formula, space group, functional, result
Ba2NiTiO6, R3m, r2SCAN meta-GGA, "cell volume V (hexagonal axes, Z = 6) 774.0 Å³"
Y2ScInN4, Pmmm, r2SCAN meta-GGA, cell volume V 107.7 Å³; number of atoms in the cell 8
PtAu4, I4/m, r2SCAN meta-GGA, cell volume V (10 atoms) 170.2 Å³
Pb3SiGe4, R3m, optB88-vdW, cell volume V (hexagonal axes) 714.5 Å³; number of atoms in the cell 24; volume per atom 29.77 Å³
Mg4VO5, I4/m, r2SCANh, cell volume V (20 atoms) 187.8 Å³
MgCdSi2SbAs3, P1, Hartree-Fock, cell volume V 210.7 Å³; number of atoms in the cell 8
thenardite-type Cd2SiO4, -, optB88-vdW, cell volume V 715.1 Å³; number of atoms in the cell 56
KBa7Bi4Sc4O24, P-43m, r2SCAN meta-GGA, cell volume V (40 atoms) 588.4 Å³
Co8NiCu6, P3m1, r2SCAN meta-GGA, cell volume V 165.6 Å³; number of formula units Z 1
kappa-Hf9Re4Co, -, r2SCAN meta-GGA, cell volume V (28 atoms) 533.1 Å³
RbK3AcBi3S8, R32, r2SCAN+rVV10, "cell volume V (hexagonal axes, Z = 3) 1363 Å³"
Sn2HgZnS4, Cm, MACE-MPA-0 (machine-learned potential), cell volume V 403.3 Å³; number of formula units Z 2